LiNa2AsS4 (I-42m) was studied in HSE06, where its total spin moment equals 0.00 μB per formula unit.
Cr2InNa3Se6 (C2/m) was studied in r2SCAN, where its total spin moment equals 6.0 μB per formula unit.
Within r2SCAN+rVV10, double perovskite strontium nickel tungstate (I4/m) (remark: not the ground state) is found to have a total spin moment of 2.0 μB per formula unit.
B20 MnSi (P213) was studied in r2SCAN, where its total spin moment equals 2.0 μB per formula unit.
Within r2SCAN, BiMoNb5Sb (Pmm2) is found to have a total spin moment of 0.00 μB per formula unit.
TiCrN2 (P4/mmm) was studied in LDA (remark: other calculations of this phase find no net moment), where its total spin moment equals 2.18 μB per formula unit.
Within PBE, MnRbTe2 (I-4m2) is found to have a total spin moment of 4.0 μB per formula unit.
LiCrTe2O6 (P3) was studied in r2SCAN+U (remark: the magnetic order is undecided), where its total spin moment equals 1.0 μB per formula unit.
Within r2SCAN, LiCu3Ti2O6 (C2/m) is found to have a total spin moment of 0.00 μB per formula unit.
Within r2SCAN, Ir3Ni (Imm2) is found to have a total spin moment of 1.93 μB per formula unit.
NiZrWN4 (P-1) was studied in r2SCAN, where its total spin moment equals 0.00 μB per formula unit.
Within r2SCAN+rVV10, WFe3N4 (Pmn2_1) is found to have a total spin moment of 0.00 μB per formula unit.